First-principles data

YHf2Zr10C8O8 [C2/m] by DFT (r2SCAN) -> incompressibility 139 GPa
MnCr3Nb2 [P63/mmc] by DFT (r2SCAN) -> electronic density of states at the Fermi level N(EF) 0.79 per eV per atom
CsGdTe4 [P4/nbm], at 300 K by r2SCAN+rVV10 -> median vg (heat carriers, lowest-κ direction) 1.0 km/s, median lifetime of phonons carrying heat along the worst-conducting direction 20 ps
ScGdO3 [Pnma], neutral missing scandium atom, Sc-rich by DFT (r2SCAN) -> unrelaxed formation energy E_f 15.53 eV, total moment difference (final − initial) 1 Bohr magnetons
MgLi2H4 [I4/mmm] by G0W0+BSE -> lowest direct exciton binding energy 0.714 eV, E_opt (first bright exciton) 5.738 eV, RI at 589 nm (incl. excitons) 1.924
SnHgAg2S4 [I-42m] by r2SCAN+rVV10 -> calculated E_gap 0.3 eV [observed: SnHgAg2S4 (wurtzite-stannite, Pmn21): band gap 1.32 eV]
diamond cubic Si [Fd-3m], Ge on Si's site next to In on Si's site by hybrid DFT (HSE06) (remark: Ge_Si–In_Si(0) may not be converged) -> total magnetic moment in charge state 0 1 Bohr magnetons
interface of lead titanate with Ca0.5Pb0.5Sn0.25Ti0.75O3, strained to LSAT (001) by a dielectric-dependent hybrid+SOC (remark: this method failed a lab check: barrier for electrons) -> ΔEc (Ca0.5Pb0.5Sn0.25Ti0.75O3 relative to PbTiO3) 0.155 eV
ScCuBaS3 [Cmcm] by HSE06+SOC -> intrinsic σ/τ along the a axis at 900 K 0.00015 ×10¹⁸ per Ω m s, undoped electrical conductivity over relaxation time along the b axis at 900 K 5e-05 ×10¹⁸ per Ω m s, undoped electrical conductivity over relaxation time along the c axis at 900 K 6.8e-05 ×10¹⁸ per Ω m s
SnCaSr2S4 [P2/m] by r2SCAN+rVV10 -> stiffness matrix element C46 15.2 GPa
Ga16Ge8OS7 [P1], no spin by r2SCANh -> formation enthalpy -0.4 eV per atom
Ti3S [Cmcm] by DFT (r2SCAN) -> magnetic moment per atom 0.0 Bohr magnetons per atom
Ti3K4S14 [C2/c], (20-1) surface, terminated by a half-occupied layer of K2S4, with S, Ti, S, S, S, K, S, Ti, S, K, S, S, S, Ti, S, K2S4 and S beneath, from the bulk band edges by DFT (r2SCAN) -> valence band maximum below the vacuum level 5.0 eV
BiLiRbCs [P21/m] by DFT (PBEsol) (remark: doubtful) -> average electronic part of the relative permittivity 7.532, directionally averaged long-wavelength refractive index 2.744
NpLa2O6 [C2/m] by DFT (r2SCAN) -> hole effective mass along the b axis 1.2 mₑ, hole effective mass along [100] 4.6 mₑ
TlHP2O7 [P21/c] by DFT (r2SCAN) (remark: without LO-TO splitting) -> top zone-centre optical mode 3425 cm⁻¹